Simulation summary

crystal  symmetry  method  result
trigonal Hf₂SnO₆  P-3m1, trigonal  DFT-PBEsol  volume of the conventional unit cell 96.34 Å³; number of formula units Z 1
rhombohedral Au₅Cu  R32, rhombohedral  PW91  volume of the unit cell (hexagonal axes, Z = 3) 307.8 Å³